First-principles data

r²SCAN+rVV10 predicts that Cu4 Se5 W1 in P1̄ has a cell volume per atom of 21 Å³/atom.